- Sn₂MgS₂Se (space group Immm): HSE06 cell volume V (12 atoms) 279.2 Å³, volume per atom 23.27 Å³
- V5MoRu2 (space group I4/mmm): r2SCAN cell volume V 215.5 Å³, number of atoms in the cell 16
- GaKO₂ (space group Pna2₁): PBE cell volume V (16 atoms) 256.0 Å³
- KO₃Cl phase I: PBEsol cell volume V (Z = 2) 172.5 Å³